Computed values

Compound & Space group & Functional & Density of states at the Fermi energy [per eV per atom] \\
\hline
Hf7S12 (hafnium sulfide) & P-1 & r²SCAN & 0.30 \\
NbFe2Pt & P4/mmm & r²SCAN & 0.48 \\
MgGaSnS4 (magnesium gallium tin sulfide) & Imma & r²SCAN & 0.24 \\
TaZn2Al intermetallic & P4/mmm & r²SCAN & 0.20 \\
Rh2MnIn intermetallic & Fm-3m & r²SCAN & 0.33 \\
W5Mo4Cr intermetallic & P4/mmm & r²SCAN & 0.52 \\
HfCu intermetallic & P4/nmm & r²SCAN & 0.54 \\
Y2Pt3Si5 (yttrium platinum silicide) & Ibam & r²SCAN & 0.23 \\
PaCr2B6 & Immm & r²SCAN & 0.44 \\
HoTc2 intermetallic & P63/mmc & r²SCAN & 1.12 \\
Y2PtAs2 (yttrium platinum arsenide) & P63mc & r²SCAN & 0.14 \\
ErNiAl4 & Cmcm & r²SCAN & 0.31 \\
TaTeSe & P21/m & r²SCAN+rVV10 & 0.52 \\
Sc2Ga3 intermetallic & Cmcm & r²SCAN & 0.45 \\
Ca2Pt8Si (calcium platinum silicide) & Amm2 & r²SCAN & 0.43 \\
Hf2Zr3Fe2 intermetallic & C2/m & r²SCAN & 1.01 \\
IrPd3Ge2 (iridium palladium germanide) & Ibam & r²SCAN & 0.35 \\
Sc6NiPd5 & Immm & r²SCAN & 0.60 \\
LaZn9Al2 intermetallic & I41/amd & r²SCAN & 0.21 \\
SrCaLa2In4 intermetallic & R-3m & r²SCAN & 0.60 \\
PuGe2 & I41/amd & r²SCAN & 0.62 \\
CrMnIr4Ga2 & P4/mmm & r²SCAN & 0.40 \\
V6AlAs & Pm-3 & r²SCAN & 1.24 \\
NbV3Cr4 intermetallic & P4/mmm & r²SCAN & 0.93 \\